DFT results

monoclinic KNaAs2Te2O12 in No. 3
functional: r²SCAN+rVV10
shear modulus: 37 GPa
Young's modulus: 95 GPa

ThIr2Si2 in P4/nmm
functional: r²SCAN
shear modulus: 92 GPa
Young's modulus: 240 GPa